Computed values

Q: What does HSE06 give for Mg$_{3}$As$_{2}$I$_{12}$ in P2/m?
A: The total magnetic moment is 0.00 μB/formula unit.

Task: estimate the r2SCAN+D4 result for VCl3 in R-3 (remark: in its own antiferromagnetic order).
Answer: magnetic moment per formula unit 0.00 μB

Task: estimate the r2SCAN+rVV10 result for Ni$_{2}$Mn$_{3}$V$_{3}$O$_{12}$ in P1.
Answer: magnetic moment 0.00 μB per formula unit

Q: What does WC give for CaV$_{2}$O$_{4}$ in Fd$\bar{3}$m (remark: another spin order may be lower)?
A: The total magnetic moment is 4.00 μB/formula unit.

Task: estimate the r2SCAN+rVV10 result for C15 HfW$_{2}$ in Fd$\bar{3}$m.
Answer: magnetic moment 0.00 μB per formula unit

Task: estimate the DSH result for NaLi$_{2}$CrF$_{6}$ in R$\bar{3}$ (remark: another spin order may be lower).
Answer: magnetic moment 3.0 μB/formula unit

Q: What does r2SCAN give for Zn$_{4}$SiP$_{4}$ in P$\bar{4}$m2?
A: The total spin moment per formula unit is 0.00 μB.

Q: What does PBE give for Ba3Mn2O8 in R-3m (remark: other calculations of this phase find no net moment)?
A: The total magnetic moment per formula unit is 4.00 μB.